orthorhombic BaNiSi [Cmce] by r2SCAN => quadrupole coupling size (Ni) 5.24 MHz, highest NQR line (Ni) 2.98 MHz, field gradient Vzz (Si) -5.24 ×10²¹ V/m², field gradient's asymmetry (Si) 0.73
melilite-type Gd$_2$Be$_2$GeO$_7$ by r2SCAN => quadrupole coupling size (Be) 0.572 MHz, highest NQR line (Be) 0.306 MHz, field gradient Vzz (Ge) 0.45 ×10²¹ V/m², field gradient's asymmetry (Ge) 0.00, quadrupole coupling size (Ge) 2.12 MHz, highest NQR line (Ge) 0.353 MHz
CoTiTeO6 [P-31c] by r²SCAN+U => quadrupole coupling size (O) 6.00 MHz, highest NQR line (O) 1.68 MHz
hexagonal La$_3$RuIn$_3$Ge$_2$ [P$\bar{6}$2m] by r2SCAN => quadrupole coupling size (Ru) 9.10 MHz, highest NQR line (Ru) 2.73 MHz, field gradient Vzz (In) -17.6 ×10²¹ V/m², field gradient's asymmetry (In) 0.22, quadrupole coupling size (In) 328 MHz, highest NQR line (In) 54.5 MHz
Ca2VO4 [Pbam] by r²SCAN+U => quadrupole coupling size (V) 2.50 MHz, highest NQR line (V) 0.520 MHz
tetragonal Hf$_2$CuSb$_3$ [P$\bar{4}$m2] by r2SCAN => quadrupole coupling size (Cu) 19.0 MHz, highest NQR line (Cu) 9.48 MHz
Ba2PdPt3Ga4 [P-4m2] by r2SCAN => quadrupole coupling size (Pd) 178 MHz, highest NQR line (Pd) 53.4 MHz
Rb2UPuO6 [Fm-3m] by r²SCAN+U => quadrupole coupling size (O) 1.61 MHz, highest NQR line (O) 0.482 MHz
monoclinic KNbOBr$_2$Cl$_2$ [C2] by r²SCAN+rVV10 => quadrupole coupling size (Nb) 102 MHz, highest NQR line (Nb) 17.0 MHz, field gradient Vzz (O) -1.79 ×10²¹ V/m², field gradient's asymmetry (O) 0.38, quadrupole coupling size (O) 1.11 MHz, highest NQR line (O) 0.323 MHz
BaMgPdAl [R3m] by r2SCAN => quadrupole coupling size (Mg) 13.5 MHz, highest NQR line (Mg) 4.05 MHz, field gradient Vzz (Pd) 3.79 ×10²¹ V/m², field gradient's asymmetry (Pd) 0.00, quadrupole coupling size (Pd) 60.5 MHz, highest NQR line (Pd) 18.2 MHz
tetragonal ordered CaNi$_2$Sb$_{1.5}$As$_{0.5}$ [P$\bar{4}$m2] by r2SCAN => quadrupole coupling size (As) 91.2 MHz, highest NQR line (As) 45.6 MHz
CsKPdBr4 [Pmmm] by r²SCAN+rVV10 => quadrupole coupling size (K) 0.935 MHz, highest NQR line (K) 0.495 MHz, field gradient Vzz (Br) 36.8 ×10²¹ V/m², field gradient's asymmetry (Br) 0.14, quadrupole coupling size (Br) 275 MHz, highest NQR line (Br) 138 MHz
6H-perovskite Ba$_3$CaSb$_2$O$_9$ by r2SCAN => quadrupole coupling size (Sb) 38.4 MHz, highest NQR line (Sb) 10.8 MHz
CaB2O4 [Pbcn] by r2SCAN => quadrupole coupling size (B) 2.53 MHz, highest NQR line (B) 1.32 MHz
hexagonal Sc$_3$Hf$_3$FeAs$_2$ [P$\bar{6}$2m] by r2SCAN => quadrupole coupling size (Hf) 683 MHz, highest NQR line (Hf) 146 MHz, field gradient Vzz (Fe) -1.84 ×10²¹ V/m², field gradient's asymmetry (Fe) 0.00, field gradient Vzz (As) -0.27 ×10²¹ V/m², field gradient's asymmetry (As) 0.00
SrHfVO5 [C2/c, monoclinic] by r²SCAN+U => quadrupole coupling size (Hf) 3006 MHz, highest NQR line (Hf) 644 MHz, field gradient Vzz (V) -4.81 ×10²¹ V/m², field gradient's asymmetry (V) 0.03, quadrupole coupling size (V) 6.04 MHz, highest NQR line (V) 1.29 MHz
monoclinic K$_2$CoCl$_4$F$_2$ [C2/m] by r²SCAN+U => quadrupole coupling size (Co) 147 MHz, highest NQR line (Co) 31.1 MHz, field gradient Vzz (Cl) 23.5 ×10²¹ V/m², field gradient's asymmetry (Cl) 0.04, quadrupole coupling size (Cl) 46.5 MHz, highest NQR line (Cl) 23.2 MHz